Calculated properties

Compound & Symmetry & Theory & Result \\
\hline
Al$_{2}$NiO$_{8}$Pt & Pmmm & BEEF-vdW & conventional cell volume (12 atoms) 118.4 Å³ \\
MoO$_{3}$Sn & R-3 & r2SCAN & conventional cell volume (hexagonal axes, 30 atoms) 469.8 Å³; volume per atom 15.66 Å³ \\
CuPt-ordered GaInSb$_{2}$ & R3m & PET-OMat-S (machine-learned potential) & conventional cell volume (hexagonal axes) 399.8 Å³; number of formula units Z 3 \\
NbSi3CGe3 & R3m & r2SCAN & conventional cell volume (hexagonal axes) 453.3 Å³; number of atoms in the cell 24 \\
MoO$_{3}$ & P4/nmm & PBEsol+U & conventional cell volume 111.6 Å³; number of formula units Z 2 \\
Cl$_{3}$V & R-3 & r2SCAN & conventional cell volume (hexagonal axes, 24 atoms) 587.8 Å³ \\
Hg$_{3}$STe$_{2}$ & I-4m2 & Stillinger-Weber (force field) & conventional cell volume (Z = 2) 366.9 Å³ \\
cubic BaO$_{3}$Sn & Pm-3m & PBE & conventional cell volume (5 atoms) 73.47 Å³ \\
AlFe$_{2}$GaHf$_{2}$Ir$_{2}$ & P-4m2 & PET-OMat-S (machine-learned potential) & conventional cell volume 236.1 Å³; number of formula units Z 2; volume per atom 14.76 Å³ \\
alpha-WB & I41/amd & MACE-MPA-0 (machine-learned potential) & conventional cell volume (16 atoms) 167.5 Å³ \\
Fe$_{4}$GeSiV$_{2}$ & R-3m & r2SCAN & conventional cell volume (hexagonal axes) 276.2 Å³; number of formula units Z 3 \\
HfSe$_{8}$Sn$_{3}$ & Pm-3m & PET-MAD-S 1.6 (machine-learned potential) & conventional cell volume (12 atoms) 304.0 Å³; volume per atom 25.33 Å³ \\
HfW2N4 & Pnnm & r2SCAN & conventional cell volume 158.1 Å³; number of atoms in the cell 14 \\
LiAgS & F-43m & MACE-MPA-0 (machine-learned potential) & conventional cell volume (12 atoms) 220.4 Å³ \\
Ge$_{2}$Rh$_{3}$Sn & P6/mmm & LDA & conventional cell volume (Z = 1) 99.36 Å³ \\
MgS$_{2}$Zn & P3m1 & PET-OMat-S+D3(BJ) (machine-learned potential) & conventional cell volume 83.45 Å³; number of atoms in the cell 4; volume per atom 20.86 Å³ \\
TiAlO3 & R3c & LDA & conventional cell volume (hexagonal axes, Z = 6) 275.9 Å³ \\
IrSi2 & C2/m & PBEsol & conventional cell volume (Z = 4) 176.3 Å³ \\
ZnSiSb2 & I-42d & PET-OMAD-S (machine-learned potential) & conventional cell volume 433.1 Å³; number of atoms in the cell 16 \\
HfN$_{2}$SiV$_{4}$ & P-6m2 & vdW-DF3-opt2 & conventional cell volume 96.63 Å³; number of formula units Z 1 \\
Zn3ScN3 & R-3 & r2SCAN & conventional cell volume (hexagonal axes, Z = 6) 483.8 Å³ \\
In4GaP3Sb2 & R3m & r2SCAN & conventional cell volume (hexagonal axes, 30 atoms) 847.8 Å³; volume per atom 28.26 Å³ \\
BaCuPtZn & R3m & SevenNet-l3i5 (machine-learned potential) & conventional cell volume (hexagonal axes, Z = 3) 290.2 Å³; volume per atom 24.18 Å³ \\
AuTa & P4/mmm & PBEsol & conventional cell volume 33.99 Å³; number of atoms in the cell 2 \\